Computed values

crystal & space group & system & theory & remark & result \\
\hline
a-O$_{71.43}$Ta$_{28.57}$ & - & $\mathrm{Se_{Ta}}$ defect & HSE06 & this method missed its lab check; a learned potential made the glass & spread (1σ) across sites of the vertical defect level above E$_{v}$ for charge 0 to +1 0.46 eV; spread (1σ) across sites of the vertical defect level above E$_{v}$ for charge 0 to -1 0.41 eV; spread (1σ) across sites of the vertical defect level above E$_{v}$ for charge -1 to 0 0.19 eV \\
W$_{3}$Mo & Fm$\bar{3}$m, No. 225 & - & r²SCAN & - & root-mean-square displacement of W along one axis at 298 K 0.047 Å; root-mean-square displacement of Mo along one axis at 298 K 0.048 Å \\
GaAl$_{3}$N$_{4}$ & Pmn2$_{1}$, No. 31 & - & r²SCAN & - & magnetic moment 0.0 μB/atom \\
Pt(001) on La2SiO5(−101) (X1 oxyorthosilicate structure) & - & - & r²SCAN+rVV10 & this method failed a lab check: a work of adhesion's change between two substrates & interfacial work of separation 1.21 J/m2; min(W$_{sep}$, 2γ_metal) 1.21 J/m2; θ$_{c}$ 121 deg \\
Y$_{2}$PdSn$_{6}$ & Cmmm, No. 65 & - & r²SCAN & - & average net Bader charge per Y atom 1.56 e; average net Bader charge per Pd atom -0.85 e; average net Bader charge per Sn atom -0.38 e \\
a-(Ta$_{2}$O$_{5}$)$_{0.4}$(SiO$_{2}$)$_{0.267}$(HfO$_{2}$)$_{0.252}$(Al$_{2}$O$_{3}$)$_{0.081}$ & - & - & r²SCAN+rVV10 & a learned potential made the glass & volumetric mass density 6.541 g/cc; elastic modulus (E) 91.292 GPa; mean cationic coordination number ⟨CN⟩ 5.254; mean nearest-neighbour bond distance 1.921 Å; energy of formation ΔE$_{f}$ -3.123 eV atom⁻¹ \\
Sr$_{2}$SnAs$_{2}$ & P4/mbm, No. 127 & - & r²SCAN+rVV10 & - & average volume of strontium atoms by Bader partitioning 19.6 Å3; average volume of tin atoms by Bader partitioning 35.7 Å3; average volume of arsenic atoms by Bader partitioning 31.1 Å3 \\
P-3m1 PtSe2(0001) on I-42d ZnSiAs2(110) & - & - & r²SCAN+rVV10 & this method failed a lab check: work of separation & interfacial work of separation 0.27 J/m2 \\
UVC$_{2}$ & Pnma, No. 62 & - & r²SCAN & - & main component V$_{zz}$ of the EFG tensor at V 2.81 ×10²¹ V/m²; quadrupole asymmetry parameter for vanadium 0.62; V quadrupolar coupling constant C$_{Q}$ (absolute value) 3.53 MHz; highest zero-field quadrupole resonance frequency of the V nuclei 0.726 MHz \\
tetragonal InGaP$_{2}$(112) [zincblende (110)] on tetragonal CuGaSe$_{2}$(110), lattice match 2 & - & - & r²SCAN+rVV10 & not checked against measurements & E$_{v}$(InGaP$_{2}$) - E$_{v}$(CuGaSe$_{2}$) -0.38 eV; E$_{c}$(InGaP$_{2}$) - E$_{c}$(CuGaSe$_{2}$) 0.43 eV \\
CsLiBe$_{2}$I$_{3}$BrCl$_{2}$ & P1, No. 1 & - & r²SCAN+rVV10 & - & volume 31 Å³/atom \\
MgTi5Co6 & Immm & - & r²SCAN & - & g(E$_{F}$) 0.35 per eV per atom \\
SrPdSn2 & R-3m & - & r²SCAN & - & small-sphere absorption in water over the 400–700 nm range 19 μm²/μm³; small-sphere absorption in water over the 700–1350 nm range 7.4 μm²/μm³ \\
Cd$_{3}$O$_{2}$S & Cc, No. 9 & holes & HSE06 + spin-orbit coupling & - & max. power factor/τ (Seebeck magnitude ≥ 100 μV/K, T = 300 K) 7.2 ×10¹⁰ W/(m K² s) \\
SrIrPdGa2 & I-4m2 & - & r²SCAN & - & electronic density of states near the Fermi level (within about 0.2 eV) 0.456 states/eV per atom; orientationally averaged unscreened plasma frequency 4.239 eV; in-plane Drude plasma frequency 3.732 eV; c-axis Drude plasma frequency 5.104 eV; ρ$_{0λ}$ averaged over transport directions 16.42 10⁻¹⁶ Ω m²; basal-plane ρλ 19.28 10⁻¹⁶ Ω m² \\
Cu$_{3}$AsS$_{4}$ & P$\bar{4}$3m, No. 215 & - & r²SCAN & - & bulk resistivity at room temperature 72 μΩ·cm \\
MnTa$_{3}$Se$_{8}$ & Imm2, No. 44 & - & r²SCAN+rVV10 & - & volume 22 Å³/atom \\
Sc$_{4}$HfN$_{4}$ & R$\bar{3}$m, No. 166 & (10$\bar{1}$1) surface plane, 11.0 Å film & HSE03 & - & calculated electronic band gap 0.0 eV \\
Cu2BeSiS4 & I-42m & Cr on Cu's site, in the growth that favours it most & r²SCAN with HSE06 band edges & further charges may be stable & E$_{f}$(q = +2, E$_{F}$ = E$_{VBM}$) 0.53 eV; E$_{f}$(q = +1, E$_{F}$ = E$_{VBM}$) 0.59 eV; E$_{f}$(q = 0, E$_{F}$ = E$_{VBM}$) 1.57 eV; E$_{f}$(q = -1, E$_{F}$ = E$_{VBM}$) 4.87 eV; E$_{f}$(q = -2, E$_{F}$ = E$_{VBM}$) 6.67 eV; E$_{f}$(q = -3, E$_{F}$ = E$_{VBM}$) 10.02 eV \\
CsErCdTe$_{3}$ & Cmcm, No. 63 & $\mathrm{V_{Cs}}$ defect & HSE06 & 4f levels left out & E(0/-) - E$_{VBM}$ 0.05 eV; E$_{CBM}$ - E(0/-) 2.15 eV \\
LaGaAl & P63/mmc & - & optPBE-vdW & - & softest optical mode frequency at q = 0 (negative if unstable) 50.57 cm^-1 \\
Al$_{2}$AsP & R3m, No. 160 & - & GGA-PBEsol & without LO-TO splitting & highest optical phonon frequency at Γ 439 cm^-1 \\
Zr2Pt2GaBi & I-42d & (110) surface, 11.2 Å film & PET-OMat-S (machine-learned potential) & - & E$_{surf}$ 1.4 J/m2 \\
SbF$_{3}$ & P4/nmm, No. 129 & - & r²SCAN+rVV10 & - & conduction-band effective mass 1.30 m_0 \\